* AlFe$_4$Th$_4$Si$_3$ (space group P4mm, tetragonal): r2SCAN energy of formation -0.42 eV per atom
* AlSbSe$_4$ (space group C2/m, monoclinic): r2SCAN+rVV10 density of states within about 0.2 eV of the Fermi level 0.363 states/eV per atom